DFT results

When holes in Cs2RbYF6 in Fm-3m is calculated with HSE06 + spin-orbit coupling, the Seebeck coefficient at 300 K (doping 1e+18 per cm³) is 810 μV/K, the Seebeck coefficient at 300 K (doping 1e+19 per cm³) is 612 μV/K, the Seebeck coefficient at 300 K (doping 1e+20 per cm³) is 414 μV/K and the Seebeck coefficient at 300 K (doping 1e+21 per cm³) is 222 μV/K.
When Ga₅TiO₄ in P2₁/c is calculated with r2SCAN, the formation energy is -1.64 eV/atom.
When La₃YCu₄ in P4/mmm is calculated with r2SCAN, the volume is 23.3 Å³/atom.
When MgV₃O₆ in P1 is calculated with r2SCAN+U and HSE06 (remark: signs depend on the cell's orientation), the piezoelectric stress coefficient (e11) is 0.07 C/m², the piezoelectric stress coefficient (e12) is -0.30 C/m², the piezoelectric stress coefficient (e13) is 0.02 C/m², the piezoelectric stress coefficient (e14) is 0.20 C/m², the piezoelectric stress coefficient (e15) is 0.10 C/m² and the piezoelectric stress coefficient (e16) is -0.17 C/m².
Measurements on unstrained MgGeP2 (sphalerite, F-43m) find a band gap of 2.0 eV. When chalcopyrite MgGeP₂ (+1.6% axial strain in the [001] direction) is calculated with r2SCAN, the calculated smallest direct gap is 1.850 eV.
When Co₂S₃ in P2₁/m is calculated with r2SCAN, the volume is 15.0 Å³/atom.
We ran r2SCAN on neutral antisite niobium on the tantalum sublattice in TaNb₂W₃C₃ in P3m1 (cell size N_atoms = 36) and found that its mean outward shift of the defect site's first shell of neighbours is 0.012 Å and its largest shift of a host atom is 0.012 Å.
When Mg16GaAl12 in R3m is calculated with r2SCAN, the plasma frequency is 3.98 eV, the rms Fermi velocity is 6.22 ×10⁵ m/s, the resistivity times mean free path is 21.4 ×10⁻¹⁶ Ω m², the lowest plasma frequency is 3.77 eV, the highest plasma frequency is 4.08 eV and the resistivity times mean free path along best axis is 20.6 ×10⁻¹⁶ Ω m².
When C17H16N2O4S in P-1 is calculated with r2SCAN, the r2SCAN gap without the coupling is 2.15 eV.
We ran r2SCAN on CuHg₃AlO₅ in P2₁ and found that its magnetic moment is 0.00 μB/atom.
When SnSi₄C in Imm2 (under 12 GPa) is calculated with r2SCAN, the volume is 16.8 Å³/atom.
When Cd₃Hf₂O₇ in Cmc2₁ is calculated with r2SCAN, the bulk modulus is 171 GPa.
We ran r2SCAN+D3(BJ) on Ta₃VC₂Si₂ in Pm and found that its volume is 13.0 Å³/atom.
We ran r2SCAN on LaScNi₂ in Amm2 and found that its quadrupole coupling size (Sc) is 8.69 MHz and its highest NQR line (Sc) is 1.81 MHz.
We ran PBEsol on Ho₅NiPb₃ in P6₃/mcm and found that its bulk modulus is 67 GPa.
We ran r2SCAN on Li₂SiOS₂ in Cmc2₁ and found that its density is 1.98 g/cm³, its energy above competing phases is 39 meV/atom and its cohesive energy is 4.49 eV/atom.
When MgFeTi₄O₁₀ in Amm2 is calculated with r2SCAN+U, the calculated least direct gap is 1.49 eV.
We ran HSE06 + spin-orbit coupling on Ca₄PNSe in Cmcm and found that its undoped Seebeck coefficient with scattering by density of states (900 K) is -654 μV/K.
When P6/mmm LaCu2(0001) on P-3m1 La2O3(01-11) is calculated with r2SCAN+rVV10 (remark: this method failed a lab check: work of separation), the work of separation is 1.04 J/m².
We ran r2SCAN+U on FePdF6 in R-3 and found that its magnetisation is 0.46 T.
When the (100) surface of Heusler TmAu2In in Fm-3m (ending in 2 Au over TmIn) is calculated with r2SCAN, the work function is 4.57 eV.
We ran r2SCAN+U on KMnCl₃ in Pnma and found that its volume is 24.6 Å³/atom.
When free holes in LiGeBO₄ in I4̄ is calculated with HSE06 + spin-orbit coupling, the Seebeck coefficient at 600 K (doping 1e+18 per cm³) is 887 μV/K, the Seebeck coefficient at 600 K (doping 1e+19 per cm³) is 689 μV/K, the Seebeck coefficient at 600 K (doping 1e+20 per cm³) is 491 μV/K and the Seebeck coefficient at 600 K (doping 1e+21 per cm³) is 293 μV/K.
We ran PBEsol+DMFT on Mo2O3 in R-3c and found that its largest lasting moment of a d shell in the paramagnet is 0.045 μB, its largest instantaneous moment of a d shell is 1.627 μB and its mass enhancement of the quasiparticles is 1.138.
We ran r2SCAN on Sc2PdAg in P4/mmm and found that its interband ε2 (0.5 eV) is 25, its interband ε2 (0.75 eV) is 11, its interband ε2 (1 eV) is 9.6, its interband ε2 (1.25 eV) is 7.1, its interband ε2 (1.5 eV) is 5.9 and its interband ε2 (2 eV) is 5.3.
We ran HSE06 on electrons in DySI in Pmmn and found that its Seebeck coefficient at 900 K (doping 1e+18 per cm³) is -792 μV/K, its Seebeck coefficient at 900 K (doping 1e+19 per cm³) is -593 μV/K, its Seebeck coefficient at 900 K (doping 1e+20 per cm³) is -396 μV/K and its Seebeck coefficient at 900 K (doping 1e+21 per cm³) is -202 μV/K.
We ran HSE06 on a zinc-site vacancy in Mg₄ZnSe₅ in R3m (remark: further charges may be stable) and found that its transition level above valence band (+2/0) is 0.81 eV, its transition level below conduction band (+2/0) is 2.24 eV, its transition level above valence band (0/-1) is 1.39 eV, its transition level below conduction band (0/-1) is 1.65 eV, its transition level above valence band (-1/-2) is 1.42 eV and its transition level below conduction band (-1/-2) is 1.63 eV.
We ran r2SCAN on La₃Mg₂Pt₂AuIn in Amm2 and found that its permittivity at 633 nm (ε1) is -4.8 and its permittivity at 633 nm (ε2) is 20.
When amorphous Hf₂₈.₂Al₅.₅Zr₂.₉O₄₉.₅N₁₄ is calculated with r2SCAN+rVV10 (remark: a learned potential made the glass; this method failed its lab check; its conductivities tend to be low), the Allen-Feldman thermal conductivity at 300 K is 0.831 W/(m K) and the thermal diffusivity at 300 K is 0.331 mm²/s.
We ran r2SCAN on MgRhZn in Amm2 and found that its volume is 14.6 Å³/atom.
We ran r2SCAN + spin-orbit coupling on free holes in CdSiN₂ in I4̄2d and found that its Seebeck coefficient at 900 K (doping 1e+18 per cm³) is 824 μV/K, its Seebeck coefficient at 900 K (doping 1e+19 per cm³) is 626 μV/K, its Seebeck coefficient at 900 K (doping 1e+20 per cm³) is 428 μV/K and its Seebeck coefficient at 900 K (doping 1e+21 per cm³) is 240 μV/K.
When Y₂ZrCu₆ in P6/mmm is calculated with r2SCAN, the bulk modulus is 97 GPa.